First-principles data

With r²SCAN, we obtain for cubic lutetium dihydride a nearest neighbours (Lu–H) of 2.16 Å.
Calculations on MgCd4Te5 [I-4m2, no. 119] (-3% biaxial strain in (001), no Poisson relaxation) with GGA-PBEsol yield a lowest optical phonon at the zone centre (negative if imaginary) of 24.62 cm⁻¹.
Calculations on the (100) surface of TaRuSb [F-43m] (ending in half a plane of Ru over TaSb) with r²SCAN yield a tensile surface stress averaged over directions of 1.9 N/m.
Calculations on Cu2InSe2S [Cc, no. 9] with r²SCAN yield an electrons per atom (filled shells, Cu 3d) of 9.6, a band centre from the Fermi level (filled shells, Cu 3d) of -2.20 eV, an electrons per atom (filled shells, In 5s) of 1.0, a band centre from the Fermi level (filled shells, In 5s) of -6.50 eV, an electrons per atom (filled shells, In 5p) of 1.5 and an electrons per atom (filled shells, Se 4p) of 4.7.
Calculations on Hf2CoPb [P4/nmm, no. 129] with r²SCAN (remark: the magnetic order is undecided) yield a net magnetic moment of 0.00 μB/atom.
Calculations on yttrium fluoride [P-3c1, no. 165] with r²SCAN yield a net magnetic moment of 0.00 μB/atom.
With r²SCAN, we obtain for Ta5Nb4V [P4/mmm] a log moment slope with log volume of 4.87 and a hydrostatic bulk modulus of 177 GPa.
Calculations on Fe6Co2PdPtNi2 [Cm, no. 8] with PET-OMat-S (machine-learned potential) yield a volume of 12.2 Å³/atom.
Calculations on UAuGa [P63/mmc, no. 194] with SevenNet-0 (machine-learned potential) yield a formation energy of -0.34 eV/atom.
Calculations on CaBiO3 [P21/c] with r²SCAN yield an electron mass (at 14° from the normal to the bc plane) of 0.42 m_e, an electron mass (along b) of 0.60 m_e and an electron mass (at 14° from c) of 1.3 m_e.
Calculations on LiAg2CdCl6 [R3, no. 146] with r²SCAN yield a volume of 22.6 Å³/atom.
Calculations on AgZrZnSn [Pmmm, no. 47] with r²SCAN yield a density of 8.339 g/cm³, a mean distance to the nearest neighbour of 2.950 Å, a lattice constant a of 4.119 Å, a lattice constant b of 4.224 Å, a lattice constant c of 4.384 Å and a mean distance from the Ag site to its 12 nearest neighbours of 3.001 Å.
With GGA-PBEsol, we obtain for the (11-20) surface of CoNi3 [P-6m2] (6.1 Å film) a net magnetic moment of 0.96 μB/atom.
Calculations on Co2SbBr8 [C2/m, no. 12] with r2SCAN+U+rVV10 yield an electron mass (at 5° from a) of 3.2 m_e, an electron mass (along b) of 5.7 m_e and an electron mass (at 5° from the normal to the ab plane) of 16 m_e.
Calculations on Sc2InAlN4 [P4mm] with PET-OMat-S (machine-learned potential) yield a lowest optical phonon at the zone centre (negative if imaginary) of -180.7 cm⁻¹.
Calculations on a (0 0 1) slab of Ba4Bi3O10 [I4/mmm, no. 139] (O termination above Ba) with r²SCAN yield a tensile surface stress averaged over directions of 0.9 N/m.
With HSE, we obtain for In5GaP2Bi4 [C2] a volume of 32.4 Å³/atom.
Calculations on a Vac_Ca-Vac_Ca pair in alpha-calcium fluoride with HSE (remark: v_Ca–v_Ca(-3) may not be converged; v_Ca–v_Ca(-4) may not be converged) yield a transition level above valence band (-3/-4) of 3.64 eV and a transition level below conduction band (-3/-4) of 5.81 eV.
With r²SCAN, we obtain for a (1 0 0) slab of NbMnP [Pnma, no. 62] (half a layer of P termination above P) a work function of 4.85 eV.
With r²SCAN, we obtain for Rb4Cu3HgF12 [Im-3m] a sizes of spin moments (with spin-orbit coupling, Cu) of 0.76 μB and a net spin moment (with spin-orbit coupling) of 2.99 μB per formula unit.
With r2SCAN+rVV10, we obtain for NaIn2Bi [Pmma, no. 51] a bulk modulus of 38 GPa.
Calculations on CsNa2P [Pmmn, no. 59] with r2SCAN+rVV10 yield an energy above hull of 4 meV/atom, a cohesive energy of 2.07 eV/atom and a density of 2.79 g/cm³.
Calculations on C7H13N3O3 [P21] with r2SCAN+rVV10 yield an electron mass (along b) of 10 m_e and an electron mass (at 9° from [10−1]) of 20 m_e.
With r²SCAN, we obtain for Pm6NiSi2S14 [P3, no. 143] an electrons per atom (filled shells, Pm 5d) of 1.8, an electrons per atom (filled shells, Ni 3d) of 8.5, a band centre from the valence band top (filled shells, Ni 3d) of -2.12 eV, an electrons per atom (filled shells, Si 3p) of 2.2, an electrons per atom (filled shells, S 3p) of 4.7 and a band centre from the valence band top (filled shells, S 3p) of -2.41 eV.
Calculations on indium tellurate [P321, no. 150] with r²SCAN yield a highest polar longitudinal frequency of 757 cm-1.
With PET-OMat-S (machine-learned potential), we obtain for MnCo2Ge [Fm-3m] (-4.5% biaxial strain in the (001) plane, other dimensions held) a lowest optical phonon at the zone centre (negative if imaginary) of 243.4 cm⁻¹.
Calculations on Hg2TeS [I-42d, no. 122] with r2SCAN+rVV10 yield a bulk over shear modulus of 3.91, a longitudinal sound speed of 2.96 km/s, a transverse sound speed of 1.29 km/s, a mean sound speed of 1.46 km/s, a Debye temperature of 140 K and a minimum lattice thermal conductivity of 0.32 W/(m K).
Calculations on La2Ni4AgSn3 [P-4m2, no. 115] with r²SCAN yield a states at Fermi level with spin-orbit coupling of 0.71 per eV per atom.
Calculations on a (0 1 0) slab of K3Zr(SO4)F5·H2O [P21/c, no. 14] (O (out of SO2) termination above H, O, SO (out of SO2), H, O, O, 2 K, F, K, ZrF2, F, F, F, F, ZrF2, K, F, 2 K, O, O, H and SO2, from the bulk band edges) with HSE yield a surface electron affinity of 1.23 eV.
With SevenNet-0 (machine-learned potential), we obtain for L12 Ni3Fe [Pm-3m, no. 221] a lowest optical phonon at the zone centre (negative if imaginary) of 193.1 cm⁻¹.
Calculations on Dy2Al3Ge4 [Cmce, no. 64] with r²SCAN (remark: metallic, and in good metals electrons carry most of the heat) yield a bulk over shear modulus of 1.95, a longitudinal sound speed of 4.57 km/s, a transverse sound speed of 2.52 km/s, a mean sound speed of 2.81 km/s, a Debye temperature of 313 K and a minimum lattice thermal conductivity of 0.75 W/(m K).
With GGA-PBEsol, we obtain for CdGe2ZnO4 [Pm, no. 6] a volume of 14.1 Å³/atom.